Q: What does PBE0 give for orthorhombic NaClO4 [Cmcm]?
A: The net magnetisation per formula unit is 0.00 Bohr magnetons.

Q: What does r²SCAN give for GeRuO3 [Pmn21]?
A: The magnetic moment is 0.1 μB per formula unit.

Q: What does r²SCAN give for SrCu4Sb3 [P4/mmm]?
A: The total magnetic moment is 0.00 μB per formula unit.

Q: What does r2SCAN+rVV10 give for BaMg₅P₄ [P2₁/m]?
A: The net moment per formula unit is 0.00 μB.

Q: What does HSE06 give for RbCaVI5Cl [P1] (remark: another spin order may be lower)?
A: The total spin moment is 2.00 μB per formula unit.

Q: What does OFR2 give for URh₂Si₂ [I4/mmm]?
A: The magnetic moment is 0.00 μB/formula unit.

Q: What does PBEsol give for FeCo2Si [Fm-3m]?
A: The total spin moment per formula unit is 5.19 μB.

Task: estimate the r²SCAN result for Zr3TiCo4 [Im-3m].
Answer: total magnetic moment 3.85 μB per formula unit

Task: estimate the HSE06+D3 result for Ag2CdGeO4 [Pmn21].
Answer: net magnetic moment 0.00 μB per formula unit

Q: What does r2SCAN+U give for Zn₂Cr₃O₈ [P6₃mc]?
A: The magnetic moment is 6.00 μB/formula unit.

Q: What does HSE06 give for NdTe2 [P4/nmm] (remark: other calculations of this phase find no net moment)?
A: The magnetic moment per formula unit is 3.12 μB.

Task: estimate the r²SCAN result for PaTa₂B₃O₁₂ [P1̄].
Answer: magnetic moment per formula unit 0.00 μB

Q: What does r²SCAN give for Co₄Pb₂O₉F₂ [C2/m] (remark: another spin order may be lower)?
A: The net magnetisation per formula unit is 10.0 Bohr magnetons.

Task: estimate the B1WC result for Rb₃FeH₆ [Fm3̄m] (remark: another spin order may be lower).
Answer: total spin moment 1.0 μB per formula unit

Q: What does PBE+D3 give for spinel mercury chromium selenide (remark: D3 may have made this false)?
A: The net magnetic moment is 5.99 μB/formula unit.

Q: What does r2SCAN+U give for CoTi2O5 [Cmc21]?
A: The total spin moment per formula unit is 0.00 μB.

Task: estimate the r2SCAN+rVV10 result for MgGa₂SiAs₄ [P222₁].
Answer: total spin moment 0.00 μB per formula unit

Q: What does PBEsol+SOC give for RbEuS2 [R-3m]?
A: The net moment per formula unit is 5.96 μB.

Q: What does r²SCAN give for Sr₂Si₂H₇ [P3̄]?
A: The magnetic moment is 0.00 μB/formula unit.

Task: estimate the HSE06 result for KZnSb [P4/nmm].
Answer: total magnetic moment 0.00 μB per formula unit

Q: What does r²SCAN give for ZrPtSi [F4̄3m]?
A: The total magnetic moment per formula unit is 0.00 μB.

Q: What does PBEsol give for TaNb₂MoCo₈ [P3m1] (remark: another spin order may be lower)?
A: The total magnetic moment is 2.82 μB per formula unit.

Q: What does B3LYP give for Cs2KMnF6 [Fm-3m]?
A: The magnetic moment is 4.0 μB per formula unit.

Task: estimate the r2SCAN+U result for copper metavanadate [P1̄] (remark: the magnetic order is undecided).
Answer: magnetic moment 0.00 μB/formula unit

Task: estimate the r2SCAN+rVV10 result for Hf3TeCl7 [Cm].
Answer: net magnetisation per formula unit 0.00 Bohr magnetons

Task: estimate the r²SCAN result for Hf2CoB2 [P4/mbm].
Answer: total magnetic moment 1.29 μB per formula unit

Q: What does HSEsol give for Ag₂CuTaTe₄ [P4̄2m]?
A: The total magnetic moment is 0.00 μB/formula unit.

Task: estimate the r²SCAN result for InTe₃ [Im3̄].
Answer: magnetic moment per formula unit 0.00 μB

Q: What does r2SCAN+U give for Ca2FeO3Cl [P4/nmm]?
A: The magnetic moment per formula unit is 0.00 μB.

Q: What does r²SCAN give for Ca2Pd2Ge3 [Cmcm]?
A: The magnetic moment per formula unit is 0.00 μB.

Task: estimate the vdW-DF-cx result for Ac₆PtTe₅ [C2/m].
Answer: total magnetic moment 0.00 μB per formula unit

Q: What does r²SCAN give for La₃Al₂O₇ [I4/mmm]?
A: The total magnetic moment is 0.00 μB per formula unit.